Simulation summary

| Crystal | Space group | Method | Result |
|---|---|---|---|
| molybdenum disulfide | P63mc, hexagonal | rVV10 | volume of the conventional unit cell 109.9 Å³; number of atoms in the cell 6 |
| rock-salt gallium nitride | Fm-3m, cubic | PET-OMat-S (machine-learned potential) | volume of the conventional unit cell (8 atoms) 78.15 Å³; volume per atom 9.768 Å³ |
| AgY2Zr | P4/mmm, tetragonal | r2SCAN meta-GGA | volume of the conventional unit cell (Z = 1) 102.6 Å³; volume per atom 25.66 Å³ |
| La3Sb4Te4Y | Pm, monoclinic | r²SCAN+rVV10 | volume of the conventional unit cell (Z = 1) 365.5 Å³ |
| Ge2La3Rh4 | C2/m, monoclinic | r2SCAN meta-GGA | volume of the conventional unit cell 390.1 Å³; number of formula units Z 2 |
| MnRuNiGa | F-43m | HSE06 hybrid DFT | volume of the conventional unit cell (Z = 4) 209.0 Å³ |
| YCoGe2 | Cmcm | r²SCAN+rVV10 | volume of the conventional unit cell (Z = 4) 277.5 Å³ |
| CoLaPtScZn4 | Amm2, orthorhombic | r2SCAN meta-GGA | volume of the conventional unit cell (Z = 2) 286.3 Å³; volume per atom 17.90 Å³ |
| h-scandium nitride | - | DFT (PBEsol) | volume of the conventional unit cell (4 atoms) 52.79 Å³; volume per atom 13.20 Å³ |
| B2 MnNi | Pm-3m, cubic | AM05 | volume of the conventional unit cell 23.55 Å³; number of atoms in the cell 2 |
| B2InP3 | P3m1, trigonal | DFT (PBEsol) | volume of the conventional unit cell (6 atoms) 91.23 Å³; volume per atom 15.20 Å³ |
| CuTlO2 | R-3m | AM05 | volume of the conventional unit cell (hexagonal axes) 184.7 Å³; number of atoms in the cell 12; volume per atom 15.39 Å³ |
| AgCl6HgNa2 | P21/c, monoclinic | r²SCAN+rVV10 | volume of the conventional unit cell 474.2 Å³; number of atoms in the cell 20 |
| Pd3Si | Pnma | r²SCAN+rVV10 | volume of the conventional unit cell 229.4 Å³; number of formula units Z 4 |
| Sb2Se3 | Pnma | SevenNet-0+D3(BJ) (machine-learned potential) | volume of the conventional unit cell (Z = 4) 521.3 Å³ |
| Mo4O15Y2 | P21/c, monoclinic | DFT (PBE) | volume of the conventional unit cell (42 atoms) 702.7 Å³; volume per atom 16.73 Å³ |
| Al3PtRu2 | P4/mmm, tetragonal | TPSS | volume of the conventional unit cell (Z = 1) 82.08 Å³; volume per atom 13.68 Å³ |
| PdTeSe | Pmn21 | DFT (PBEsol) | volume of the conventional unit cell (Z = 2) 134.7 Å³ |
| InNbSn | P-1, triclinic | r2SCAN meta-GGA | volume of the conventional unit cell 1623 Å³; number of formula units Z 24 |
| Br4Cs2I2Th | C2/m, monoclinic | r²SCAN+D4 | volume of the conventional unit cell (18 atoms) 757.4 Å³ |
| InGa2P2Sb | Cm | DFT (PBEsol) | volume of the conventional unit cell (Z = 2) 292.2 Å³ |
| ordered Ga0.375Al0.625As | Cm, monoclinic | r2SCAN meta-GGA | volume of the conventional unit cell (32 atoms) 730.6 Å³ |
| GeSi7Ta4 | Pmm2, orthorhombic | DFT (PBEsol) | volume of the conventional unit cell 174.9 Å³; number of formula units Z 1 |
| Cs2La2SnPbF12 | P3 | PET-MAD-S 1.6 (machine-learned potential) | volume of the conventional unit cell (18 atoms) 315.1 Å³ |
| Mg3S2Te4Zn3 | Cm, monoclinic | HSE06 hybrid DFT | volume of the conventional unit cell 663.4 Å³; number of atoms in the cell 24 |
| MoO4Pd | P2/c, monoclinic | DFT (PBEsol) | volume of the conventional unit cell 133.7 Å³; number of formula units Z 2 |
| Ba5Ga2O5Pt2 | P4/nmm, tetragonal | r2SCAN meta-GGA | volume of the conventional unit cell (Z = 2) 556.4 Å³; volume per atom 19.87 Å³ |
| vanadium monosulfide | P63/mmc, hexagonal | r2SCAN meta-GGA | volume of the conventional unit cell (4 atoms) 62.68 Å³ |
| CuPdTa10 | P-1, triclinic | r2SCAN meta-GGA | volume of the conventional unit cell 207.8 Å³; number of formula units Z 1 |
| simple cubic barium bismuthate | - | mBEEF | volume of the conventional unit cell 84.03 Å³; number of formula units Z 1 |
| CaW2O6 | Pnma | r2SCAN meta-GGA | volume of the conventional unit cell 447.8 Å³; number of formula units Z 4; volume per atom 12.44 Å³ |
| Cd2Mg3S5 | R3m, rhombohedral | rev-vdW-DF2 | volume of the conventional unit cell (hexagonal axes) 620.9 Å³; number of formula units Z 3 |